Simulation summary

compound & space group & functional & result \\
\hline
N4 Ti1 W3 & Pm-3m & r2SCAN & theoretical density 13.64 g/cm^3; cohesive energy per atom 6.28 eV atom⁻¹; N(E_F) 0.58 per eV per atom \\
Ag1 Ce5 Sn3 & P63/mcm & r2SCAN & magnetic moment per atom 0.78 μB/atom \\